Calculated properties

Formula  Symmetry  System  Theory  Remark  Formation energy [eV/atom]  experimental value
tetragonal VPdAs  P4/nmm, tetragonal  -  r²SCAN  -  -0.39  -
La3ScN  Pm-3m  -  RPBE  -  -0.51  -
orthorhombic Ca₅Fe₃O₈  F222, orthorhombic  -  r²SCAN+U  -  -2.57  -
SrRhAl4Si2  P4/mmm  no spin  r²SCAN  -  -0.58  -
rock-salt SrS  -  -  r²SCAN+D3(BJ)  -  -2.55  formation enthalpy = -108 kcal/mol, or -2.34 eV/atom (298 K)
tetragonal Rh₂ZnH₂  I4/mmm, tetragonal  -  r²SCAN  -  -0.18  -
NaSbTeSe  Pm  -  r²SCAN+rVV10  -  -0.64  -
orthorhombic Ge₅Si  Imm2, orthorhombic  -  HSE  -  0.01  -
monoclinic Na₂TaNbO₆  C2, monoclinic  -  MACE-MPA-0 (machine-learned potential)  -  -2.65  -
Na4BaTe3  R-3m  -  GGA-PBE  -  -1.16  -
hexagonal CaB₃C₃  P6̄2m, hexagonal  -  r²SCAN+rVV10  -  -0.19  -
tetragonal H₂SiB₂O₄  I4̄2d, tetragonal  -  GGA-PBE  -  -1.78  -
Al4P3As  R3m  -  revPBE  doubtful: it includes the strain energy of another functional's geometry  -0.59  -
orthorhombic HfZrV₂N₄  Cmmm, orthorhombic  -  GGA-PBEsol  not the ground state  -1.41  -
tetragonal VNi₈  I4/mmm, tetragonal  -  GGA-PBE  -  -0.12  -
BaBr6  C2/c  -  r²SCAN  -  -1.06  -
rhombohedral Ca₃La₂W₂O₁₂  R3̄, rhombohedral  -  GGA-PBE  -  -2.88  -
monoclinic Te₃Cl₂  P2₁/c, monoclinic  -  r²SCAN+rVV10  -  -0.42  formation enthalpy = -154.14 kJ/mol (298.15 K, e.m.f.)
monoclinic RbAg₃Te₂  C2/m, monoclinic  -  r²SCAN  -  -0.47  -
orthorhombic Ca₃NiCu₂  Cmcm, orthorhombic  -  GGA-PBE  -  -0.15  -
tetragonal ZrTi₂Co₄Sn  I4/mmm, tetragonal  -  r²SCAN  -  -0.39  -
cubic Sc₃AlCl₃  Pm3̄m, cubic  -  r²SCAN+rVV10  -  -1.49  -
half-Heusler SmNiBi  -  -  GGA-PBEsol  -  -0.71  -
monoclinic Pd(BF₄)F₃  P2/c, monoclinic  -  r²SCAN  -  -1.99  -